Computed values

BeZnSe2 (Pmn21, no. 31), (010) surface plane, 7.6 Å thick film
functional: HLE17
E_vac − E_CBM: 3.72 eV

KNbO3/SrZr0.25Ti0.75O3 on SrTiO3(001)
functional: a dielectric-dependent hybrid+SOC
VBO (KNbO3 relative to SrZr0.25Ti0.75O3): 0.092 eV
theoretical band gap of KNbO3: 2.983 eV
theoretical band gap of SrZr0.25Ti0.75O3: 3.737 eV

spinel Co3S4
functional: PBE+D3
remark: D3 may have made this false
formation energy: -0.55 eV/atom
expt.: formation enthalpy = -359.2 kJ/mol, or -0.5318 eV/atom (298 K)

LiScIrSb (F-43m, no. 216)
functional: DFT-r2SCAN
energy separation between the two highest valence bands: 0.24 eV

CaNiF5 (C2/c, no. 15)
functional: r2SCAN+U
electron effective mass m_e* along the b direction: 2.0 mₑ
electron effective mass m_e* at 2° from a: 22 mₑ

SrZnNi(PO4)2 (P-1, no. 2)
functional: r2SCAN+U shifted to the HSE06 gap
photon energy hν at the 1 per micron onset of direct absorption: 5.62 eV
theoretical absorption onset relative to the band gap: 0.13 eV
photon energy hν at the 10 per micron onset of direct absorption: 6.42 eV
α_direct at λ = 589 nm: 0.00 per μm
ideal solar cell efficiency for a 0.5 μm thick absorber with direct absorption only: 0.0 %

MgV2O2F6 (P1, no. 1)
functional: r2SCAN+U shifted to the HSE06 gap
refractive index at 589 nm in a direction 41° from the b axis: 1.48
refractive index at 589 nm in a direction 53° from the b axis: 1.69
refractive index at 589 nm for light polarized at 25° to a: 1.84

matlockite-type SrClF (P4/nmm, no. 129), fluorine vacancy, under the most favorable growth conditions for the defect
functional: r2SCAN with HSE06 band edges
formation energy ΔE_f with the Fermi level at the center of the bandgap: -1.27 eV

Ba3SnO5 (I4/mcm), electrons
functional: HSE06+SOC
S (600 K, doping 1e+18 cm⁻³): -480 uV/K
S (600 K, doping 1e+19 cm⁻³): -285 uV/K
S (600 K, doping 1e+20 cm⁻³): -116 uV/K

Y2CuGe2O8 (Cm, no. 8)
functional: r2SCAN+U
Y 4d PDOS per atom integrated over occupied states: 1.1
normalized first moment of the occupied Y 4d projected density of states about the VBM: -3.07 eV
Cu 3d PDOS per atom integrated over occupied states: 9.2
normalized first moment of the occupied Cu 3d projected density of states about the VBM: -3.16 eV
Ge 4s PDOS per atom integrated over occupied states: 0.6
normalized first moment of the occupied Ge 4s projected density of states about the VBM: -7.24 eV

HgWS2 (P-3m1, no. 164)
functional: r2SCAN+rVV10
volume per atom: 19.8 A^3/atom

rock-salt HfC (Fm-3m)
functional: AM05
bulk elastic modulus: 255 GPa
expt.: bulk modulus = 241 GPa (298 K)